Crystal & Space group & Functional & Result \\
\hline
Ti₄MnCu₃ & P4/mmm, #123 & PBEsol & cell volume V 109.3 Å³; number of formula units Z 1 \\
R8 Ge & - & LDA & cell volume V (hexagonal axes) 475.5 Å³; number of atoms in the cell 24; volume per atom 19.81 Å³ \\
stannite Cu₂CdGeTe₄ & - & HSE06 & cell volume V (16 atoms) 462.6 Å³ \\
SnSi4C5 & Cm & GFN1-xTB (tight binding) & cell volume V 233.0 Å³; number of formula units Z 2 \\
Tl₂CaFe₃F₁₂ & C2/m, #12 & r2SCAN+U & cell volume V 600.5 Å³; number of atoms in the cell 36 \\
OsGe & Pnma & r²SCAN & cell volume V 118.8 Å³; number of formula units Z 4; volume per atom 14.85 Å³ \\
Na₂RuNbO₆ & P2₁/c, #14 & r2SCAN+rVV10 & cell volume V (20 atoms) 221.6 Å³; volume per atom 11.08 Å³ \\
Sn₅STe₄ & Imm2, #44 & r²SCAN & cell volume V 633.7 Å³; number of formula units Z 2; volume per atom 31.69 Å³ \\